First-principles data

formula  space group  case  functional  result
indium(II) telluride  Fm-3m, no. 225  -  PBEsol  D(E) averaged from about 0.2 eV below to about 0.2 eV above E_F 0.452 states/eV per atom; Fermi-surface average of v_F 10.26 10⁵ m/s; directionally averaged bare plasma frequency 6.881 eV; mean ρ_0 × λ over crystal directions 11.65 10⁻¹⁶ Ω m²
NaCl-type yttrium monosulphide  -  (001) biaxial strain, ε = -1.6%  r2SCAN  D(E) averaged from about 0.2 eV below to about 0.2 eV above E_F 0.420 states/eV per atom; Fermi-surface average of v_F 9.221 10⁵ m/s; directionally averaged bare plasma frequency 7.046 eV; ħω_p,ab 7.110 eV; unscreened plasma frequency along c 6.915 eV; mean ρ_0 × λ over crystal directions 9.881 10⁻¹⁶ Ω m²
AlBNSb  R3m, no. 160  -  SCAN  D(E) averaged from about 0.2 eV below to about 0.2 eV above E_F 0.124 states/eV per atom
ε-titanium(II) hydride  -  -  PBEsol  D(E) averaged from about 0.2 eV below to about 0.2 eV above E_F 0.384 states/eV per atom; directionally averaged bare plasma frequency 3.180 eV; ħω_p,ab 3.143 eV; unscreened plasma frequency along c 3.252 eV; mean ρ_0 × λ over crystal directions 15.00 10⁻¹⁶ Ω m²; resistivity–mean free path product in the basal plane 15.38 10⁻¹⁶ Ω m²
WMoB  P3m1, no. 156  lattice fixed to that of WMoC  PBE  D(E) averaged from about 0.2 eV below to about 0.2 eV above E_F 0.383 states/eV per atom; Fermi-surface average of v_F 5.953 10⁵ m/s
Co2PtCu  Pmmm  (110) surface, 4.2 Å film  PBEsol  D(E) averaged from about 0.2 eV below to about 0.2 eV above E_F 1.088 states/eV per atom; spin polarization near the Fermi level -64.57 %; largest on-site spin moment 1.818 μB
tantalum monophosphide  P-6m2, no. 187  -  LDA (VWN)  D(E) averaged from about 0.2 eV below to about 0.2 eV above E_F 0.150 states/eV per atom; Fermi-surface average of v_F 4.008 10⁵ m/s
CsCl-type LaZn  Pm-3m, no. 221  -  WC  D(E) averaged from about 0.2 eV below to about 0.2 eV above E_F 1.006 states/eV per atom; Fermi-surface average of v_F 4.301 10⁵ m/s
A15 Mo3Si  Pm-3n  on the lattice of Mo3Ge  LDA  D(E) averaged from about 0.2 eV below to about 0.2 eV above E_F 0.500 states/eV per atom
rocksalt tin monoarsenide  Fm-3m, no. 225  external pressure of 1.5 GPa  PBEsol  D(E) averaged from about 0.2 eV below to about 0.2 eV above E_F 0.313 states/eV per atom; Fermi-surface average of v_F 15.02 10⁵ m/s; directionally averaged bare plasma frequency 9.031 eV; mean ρ_0 × λ over crystal directions 9.128 10⁻¹⁶ Ω m²
AgIn(11-20)  P3m1, no. 156  9.8-Å-thick slab  PBE  D(E) averaged from about 0.2 eV below to about 0.2 eV above E_F 0.325 states/eV per atom
TaMo  Cmmm  -  r2SCAN  D(E) averaged from about 0.2 eV below to about 0.2 eV above E_F 0.688 states/eV per atom; Fermi-surface average of v_F 6.769 10⁵ m/s; directionally averaged bare plasma frequency 7.900 eV; mean ρ_0 × λ over crystal directions 6.412 10⁻¹⁶ Ω m²
elemental gallium  Cmce, no. 64  external pressure of 10 GPa  r2SCAN  D(E) averaged from about 0.2 eV below to about 0.2 eV above E_F 0.142 states/eV per atom; directionally averaged bare plasma frequency 5.586 eV; mean ρ_0 × λ over crystal directions 21.07 10⁻¹⁶ Ω m²
TiTaW2  P4mm, no. 99  -  PBEsol  D(E) averaged from about 0.2 eV below to about 0.2 eV above E_F 1.114 states/eV per atom; Fermi-surface average of v_F 4.385 10⁵ m/s; Voigt–Reuss–Hill shear modulus 76.35 GPa; Young's modulus E in the Hill approximation 205.3 GPa; elastic stiffness constant C11 340.8 GPa; elastic stiffness constant C12 183.9 GPa
TaVN  P4/nmm, no. 129  -  PBEsol  D(E) averaged from about 0.2 eV below to about 0.2 eV above E_F 0.428 states/eV per atom; Voigt–Reuss–Hill shear modulus 166.4 GPa; Young's modulus E in the Hill approximation 421.6 GPa; elastic stiffness constant C11 538.9 GPa; elastic stiffness constant C12 239.9 GPa; elastic stiffness constant C13 167.6 GPa
CsCl-type LuAu  -  (001) biaxial strain, ε = +3%  PBE+D3(BJ)  D(E) averaged from about 0.2 eV below to about 0.2 eV above E_F 0.489 states/eV per atom; Fermi-surface average of v_F 6.958 10⁵ m/s; half-trace of the in-plane stress tensor (compression negative) 4.022 GPa